formula  space group  functional  remark  result
nickel aluminum antimonide (Ni6AlSb)  #123  r2SCAN  -  average atomic basin volume of nickel from Bader analysis 12.2 Å³; average atomic basin volume of aluminum from Bader analysis 5.3 Å³; average atomic basin volume of antimony from Bader analysis 15.7 Å³
L12 ScIr3  Pm-3m  r2SCAN  metallic, and in good metals electrons carry most of the heat  Wiedemann–Franz estimate of κe at T = 300 K 35 W/m-K; longitudinal speed of sound 5.00 km s⁻¹; transverse wave speed cT 2.67 km s⁻¹; Debye velocity 2.98 km s⁻¹; TD 360 K; lower limit of lattice thermal conductivity 0.94 W/m-K
Y2Ru2In intermetallic  #71  r2SCAN  -  bulk modulus 107 GPa
non-crystalline SiCaOx (Si:Ca = 72:28)  -  r2SCAN+rVV10  a learned potential made the glass  ⟨Z*⟩ of Ca 2.34 e; ⟨Z*⟩ of O -1.70 e; ⟨Z*⟩ of Si 3.14 e